According to BLYP, RhNiCu$_{2}$ (Pmm2) has a conventional cell volume of 51.99 Å³, a number of atoms in the cell of 4 and a volume per atom of 13.00 Å³.

According to PBE+D3(BJ), SnPtS4 (C2/m) has a conventional cell volume (Z = 2) of 245.3 Å³.

According to DFT (r2SCAN), Cd$_{2}$BeO$_{3}$ (P6$_{3}$/mcm) has a conventional cell volume of 139.2 Å³, a number of formula units Z of 2 and a volume per atom of 11.60 Å³.

According to hybrid DFT (HSE06), Y$_{2}$ScZn$_{3}$ (P4/mmm) has a conventional cell volume (6 atoms) of 130.0 Å³ and a volume per atom of 21.66 Å³.

At the DFT (r2SCAN) level, CeIn$_{2}$ (Cmmm) shows a conventional cell volume (Z = 2) of 161.7 Å³ and a volume per atom of 26.96 Å³.

According to r2SCAN+rVV10, (C$_{4}$H$_{6}$O$_{2}$N$_{2}$)(C$_{2}$H$_{2}$O$_{4}$)·2H$_{2}$O (P-1) has a conventional cell volume of 238.6 Å³ and a number of formula units Z of 1.

At the HSE03 level, Zr$_{8}$Co$_{2}$NiPt (P422) shows a conventional cell volume of 224.7 Å³ and a number of formula units Z of 1.

At the PET-OMat-S (machine-learned potential) level, LaHfCoAu (Amm2) shows a conventional cell volume (8 atoms) of 169.5 Å³.

At the DFT (r2SCAN) level, Pd8Sb (I4/mmm) shows a conventional cell volume (18 atoms) of 277.4 Å³ and a volume per atom of 15.41 Å³.

At the DFT (r2SCAN) level, ZrMn$_{4}$Si$_{2}$ (P4$_{2}$/mnm) shows a conventional cell volume (Z = 2) of 198.5 Å³ and a volume per atom of 14.18 Å³.

According to DFT (r2SCAN), MgMnGe (P4/nmm) (remark: doubtful) has a conventional cell volume of 105.1 Å³ and a number of atoms in the cell of 6.

According to DFT (r2SCAN), MnFe$_{3}$Rh$_{4}$ (R-3m) has a conventional cell volume (hexagonal axes, 24 atoms) of 326.9 Å³.

At the DFT (LDA) level, NbAg (P4/mmm) shows a conventional cell volume of 32.89 Å³ and a number of formula units Z of 1.

At the DFT-PBEsol level, ordered Hf$_{0.5}$Zr$_{0.5}$O$_{2}$ (P2$_{1}$) shows a conventional cell volume of 137.3 Å³ and a number of atoms in the cell of 12.

According to DFT (r2SCAN), Cs$_{2}$HgGeF$_{6}$ (Fm-3m) has a conventional cell volume of 856.8 Å³ and a number of atoms in the cell of 40.

According to DFT-PBEsol, MgPb2SbP (Cmc21, #36) has a conventional cell volume (20 atoms) of 545.8 Å³ and a volume per atom of 27.29 Å³.

According to DFT (r2SCAN), Hf$_{3}$Zr$_{3}$NiBi$_{2}$ (P-62m) has a conventional cell volume (9 atoms) of 195.7 Å³.

At the DFT (r2SCAN) level, Sr$_{2}$CaMg (P4mm) shows a conventional cell volume (4 atoms) of 174.6 Å³ and a volume per atom of 43.64 Å³.

At the DFT-PBEsol level, Ga4CO4 (I-4) shows a conventional cell volume of 233.1 Å³ and a number of formula units Z of 2.

According to r2SCAN+rVV10, K$_{3}$Y$_{2}$BiS$_{6}$ (C2/m) has a conventional cell volume of 622.1 Å³ and a number of formula units Z of 2.

At the hybrid DFT (HSE06) level, YVO4 (I41/amd) shows a conventional cell volume (Z = 4) of 317.8 Å³.

According to r2SCAN+D4, N$_{2}$Se$_{2}$S$_{4}$O$_{4}$ (P1) has a conventional cell volume (12 atoms) of 218.6 Å³ and a volume per atom of 18.22 Å³.

According to DFT (r2SCAN), K$_{2}$CdGeO$_{4}$ (I-4) has a conventional cell volume (Z = 2) of 265.1 Å³.

At the GFN1-xTB (tight binding) level, Ga3InN4 (Pmc21) shows a conventional cell volume (16 atoms) of 221.9 Å³.